Computed values

Ca₂GaMoO₆ [P2₁/c] was studied in r²SCAN+U, where its C_V,m at 50 K equals 21 J/(mol K), its C_V,m at 100 K equals 77 J/(mol K), its C_V,m at 200 K equals 157 J/(mol K), its C_V,m at 298 K equals 196 J/(mol K), its C_V,m at 600 K equals 233 J/(mol K) and its C_V,m at 1000 K equals 243 J/(mol K).